{"formula": "Sc3In2N5", "sg": "I4/mmm", "xc": "optB86b-vdW", "conventional cell volume [Å³]": 238.9, "number of formula units Z": 2}
{"formula": "rock-salt LaN", "sg": "Fm-3m", "xc": "r²SCAN", "unit-cell volume [Å³]": 149.3, "number of atoms in the cell": 8}
{"formula": "Ca4CdMgSb4", "sg": "Cm", "xc": "r²SCAN", "volume of the unit cell [Å³]": 601.6, "number of formula units Z": 2}
{"formula": "As5Ba3WY", "sg": "P21/c", "xc": "r²SCAN", "unit cell volume (40 atoms) [Å³]": 1298}